| crystal | space group | method | result |
|---|---|---|---|
| Ga5Ge | Cmmm | r²SCAN | energy above hull 202 meV/atom; cohesive energy 2.81 eV/atom; states at Fermi level 0.36 per eV per atom; unenhanced Sommerfeld coefficient 5.04 mJ/(mol K²); density 6.44 g/cm³ |
| HfCoSn | F-43m | r²SCAN | energy above hull 38 meV/atom; cohesive energy 5.14 eV/atom; states at Fermi level 1.24 per eV per atom; unenhanced Sommerfeld coefficient 8.79 mJ/(mol K²); density 10.38 g/cm³; formation energy with spin-orbit coupling -0.354 eV/atom |
| Y3Cu2Ge4 | C2/m | r²SCAN | energy above hull 0.0 meV/atom; cohesive energy 4.73 eV/atom; states at Fermi level 0.38 per eV per atom; unenhanced Sommerfeld coefficient 8.10 mJ/(mol K²); density 6.42 g/cm³ |
| orthorhombic MgZrNi10 | Pmmm | r²SCAN | energy above hull 67 meV/atom; cohesive energy 4.62 eV/atom; states at Fermi level 0.74 per eV per atom; unenhanced Sommerfeld coefficient 20.9 mJ/(mol K²); density 7.80 g/cm³ |
| Sc3SnC | Pm-3m | r²SCAN | energy above hull 0.0 meV/atom; cohesive energy 5.49 eV/atom; states at Fermi level 0.51 per eV per atom; unenhanced Sommerfeld coefficient 6.00 mJ/(mol K²); density 4.77 g/cm³; formation energy with spin-orbit coupling -0.898 eV/atom |
| La2AlSi | Amm2 | r²SCAN | energy above hull 0.0 meV/atom; cohesive energy 4.70 eV/atom; states at Fermi level 0.44 per eV per atom; unenhanced Sommerfeld coefficient 4.20 mJ/(mol K²); density 4.99 g/cm³ |
| tetragonal Ba2RhGa7 | P-4m2 | r²SCAN | energy above hull 69 meV/atom; cohesive energy 3.45 eV/atom; states at Fermi level 0.32 per eV per atom; unenhanced Sommerfeld coefficient 7.5 mJ/(mol K²); density 6.60 g/cm³ |
| tetragonal Ta2Nb5Ga | I4/mmm | r²SCAN | energy above hull 92 meV/atom; cohesive energy 6.42 eV/atom; states at Fermi level 1.18 per eV per atom; unenhanced Sommerfeld coefficient 22.24 mJ/(mol K²); density 10.47 g/cm³; formation energy with spin-orbit coupling -0.057 eV/atom |
| tetragonal Sc5CoGa4 | P4/mmm | r²SCAN | energy above hull 26 meV/atom; cohesive energy 4.22 eV/atom; states at Fermi level 0.38 per eV per atom; unenhanced Sommerfeld coefficient 9.0 mJ/(mol K²); density 5.17 g/cm³ |
| Zr2Ti3Ge4 | P21/c | r²SCAN | energy above hull 0.0 meV/atom; cohesive energy 5.44 eV/atom; states at Fermi level 0.61 per eV per atom; unenhanced Sommerfeld coefficient 12.96 mJ/(mol K²); density 6.67 g/cm³ |
| orthorhombic GdPd2Au3 | Imm2 | r²SCAN | energy above hull 0.0 meV/atom; cohesive energy 4.37 eV/atom; states at Fermi level 0.21 per eV per atom; unenhanced Sommerfeld coefficient 3.00 mJ/(mol K²); density 14.33 g/cm³; formation energy with spin-orbit coupling -0.629 eV/atom |
| orthorhombic Sr2Pd4Sb3 | Cmce | r²SCAN | energy above hull 79 meV/atom; cohesive energy 3.84 eV/atom; states at Fermi level 0.34 per eV per atom; unenhanced Sommerfeld coefficient 7.29 mJ/(mol K²); density 8.06 g/cm³; formation energy with spin-orbit coupling -0.765 eV/atom |
| Mg2TiIr2 | Cmmm | r²SCAN | energy above hull 54 meV/atom; cohesive energy 5.11 eV/atom; states at Fermi level 0.31 per eV per atom; unenhanced Sommerfeld coefficient 3.60 mJ/(mol K²); density 9.28 g/cm³; formation energy with spin-orbit coupling -0.627 eV/atom |
| orthorhombic Zr4SnC2 | Cmcm | r²SCAN | energy above hull 77 meV/atom; cohesive energy 6.68 eV/atom; states at Fermi level 0.39 per eV per atom; unenhanced Sommerfeld coefficient 6.37 mJ/(mol K²); density 6.93 g/cm³; formation energy with spin-orbit coupling -0.787 eV/atom |
| orthorhombic Sc6IrAg5 | Immm | r²SCAN | energy above hull 6 meV/atom; cohesive energy 4.22 eV/atom; states at Fermi level 0.69 per eV per atom; unenhanced Sommerfeld coefficient 19.6 mJ/(mol K²); density 7.18 g/cm³; formation energy with spin-orbit coupling -0.424 eV/atom |
| tetragonal ScIr5P | P4/mmm | r²SCAN | energy above hull 82 meV/atom; cohesive energy 6.70 eV/atom; states at Fermi level 0.68 per eV per atom; unenhanced Sommerfeld coefficient 11.13 mJ/(mol K²); density 16.64 g/cm³; formation energy with spin-orbit coupling -0.540 eV/atom |